DFT results

Q: What does MACE-MPA-0 (machine-learned potential) give for Na (Fm-3m)?
A: The conventional cell volume is 146.2 Å³ and the number of atoms in the cell is 4.

Q: What does GFN1-xTB (tight binding) give for GeSi2 (I-4m2)?
A: The conventional cell volume is 272.9 Å³ and the number of atoms in the cell is 12.

Task: estimate the r²SCAN result for α-Ti3SiC2.
Answer: conventional cell volume (12 atoms) 144.1 Å³

Task: estimate the HSE06 result for Li2Si2O5 (Pbcn).
Answer: conventional cell volume (Z = 4) 400.0 Å³ and volume per atom 11.11 Å³

Q: What does MACE-MPA-0 (machine-learned potential) give for LaRhGe3 (I4mm)?
A: The conventional cell volume (10 atoms) is 202.6 Å³ and the volume per atom is 20.26 Å³.

Task: estimate the LDA result for ZrTi4N5 (I4/mmm).
Answer: conventional cell volume 193.6 Å³ and number of formula units Z 2

Q: What does r²SCAN-L give for Al3PAs2 (P3m1)?
A: The conventional cell volume is 131.6 Å³ and the number of formula units Z is 1.

Task: estimate the SOGGA result for CuHf2Sb3 (P-4m2).
Answer: conventional cell volume (Z = 1) 124.8 Å³